Simulation summary

Ta<sub>4</sub>NbWC<sub>3</sub> [P3m1]; r2SCAN+SOC; volume of the unit cell: 122.4 Å³; number of atoms in the cell: 9; volume per atom: 13.60 Å³
Ni<sub>4</sub>Al<sub>4</sub>SnSi [P3m1]; DFT-PBE; cell volume V: 142.6 Å³; number of formula units Z: 1; volume per atom: 14.26 Å³
InCuSnBi [P3m1]; DFT-PBEsol; unit cell volume (Z = 1): 97.64 Å³
Mg<sub>2</sub>CuInSe<sub>4</sub> [Cm]; DFT-r2SCAN; cell volume: 407.2 Å³; number of formula units Z: 2
La<sub>3</sub>Cu<sub>3</sub>BiSb<sub>3</sub> [R3c]; DFT-r2SCAN; volume of the conventional unit cell (hexagonal axes): 1472 Å³; number of formula units Z: 6; volume per atom: 24.53 Å³
LuGe<sub>2</sub> [Cmcm]; DFT-r2SCAN; volume of the unit cell (Z = 4): 239.5 Å³
LaAlO<sub>3</sub> [Imma]; SevenNet-l3i5+D3(BJ) (machine-learned potential); volume of the unit cell (20 atoms): 218.1 Å³; volume per atom: 10.91 Å³
ZnO [F-43m]; PBEsol+D3(BJ); unit-cell volume (Z = 4): 92.62 Å³; volume per atom: 11.58 Å³
Hg<sub>3</sub>SeTe<sub>2</sub> [Imm2]; PET-MAD-S 1.6 (machine-learned potential); unit cell volume (12 atoms): 402.7 Å³
YTiO<sub>3</sub> [R3c]; MACE-MPA-0 (machine-learned potential); unit-cell volume (hexagonal axes, 30 atoms): 363.8 Å³; volume per atom: 12.13 Å³
RbKAu<sub>2</sub> [Fm-3m]; optB88-vdW; unit-cell volume (16 atoms): 490.3 Å³; volume per atom: 30.64 Å³
Hf<sub>2</sub>IrGe [Amm2]; DFT-PBE; unit cell volume (8 atoms): 149.6 Å³; volume per atom: 18.70 Å³